compound & symmetry & theory & result \\
\hline
CdZnO2 & R-3m & RPBE & unit-cell volume (hexagonal axes) 144.7 Å³; number of formula units Z 3 \\
Li3GaAl2O6 & C2/m & GGA-PBEsol & unit cell volume (Z = 2) 199.8 Å³; volume per atom 8.325 Å³ \\
tetragonal MnInSi & P4/nmm, tetragonal & r2SCAN meta-GGA & conventional cell volume 100.2 Å³; number of formula units Z 2; volume per atom 16.70 Å³ \\
monoclinic NaAsS2 & P21/c, monoclinic & r2SCAN+rVV10 & cell volume V 363.5 Å³; number of atoms in the cell 16; volume per atom 22.72 Å³ \\
rock-salt YSe & Fm-3m & rev-vdW-DF2 & volume of the unit cell 189.7 Å³; number of formula units Z 4 \\
orthorhombic ordered Mg0.25Cd0.75O & Amm2, orthorhombic & MACE-MPA-0 (machine-learned potential) & unit cell volume (16 atoms) 263.7 Å³; volume per atom 16.48 Å³ \\
cubic Ru4NiPd3P4 & P-43m, cubic & r2SCAN+rVV10 & unit cell volume (Z = 1) 166.9 Å³ \\
rhombohedral Cd3ZnSeTe3 & R3m, rhombohedral & r2SCAN meta-GGA & volume of the conventional unit cell (hexagonal axes) 765.1 Å³; number of formula units Z 3 \\
ilmenite-type NiTiO3 & - & r2SCAN+U & conventional cell volume (hexagonal axes, 30 atoms) 309.3 Å³ \\
half-Heusler TiIrAs & - & r2SCAN+SOC & cell volume 205.3 Å³; number of atoms in the cell 12 \\
hexagonal InBi & P63mc, hexagonal & GGA-PBEsol & unit-cell volume 151.7 Å³; number of formula units Z 2 \\
orthorhombic Ti3Nb & Amm2, orthorhombic & GGA-PBEsol & cell volume 134.3 Å³; number of formula units Z 2; volume per atom 16.79 Å³ \\